Q: What does DFT (r2SCAN) give for CdMg<sub>2</sub>O<sub>3</sub> (P-3m1, no. 164) (at 600 K)?
A: The κ<sub>L</sub> along a in a single 100 nm grain is 4.9 W/m-K, the lattice thermal conductivity κ<sub>L</sub> of an individual 100 nm crystallite along the b axis is 4.9 W/m-K and the single-grain lattice thermal conductivity κ<sub>l</sub> (c axis, 100 nm grain) is 2.4 W/m-K.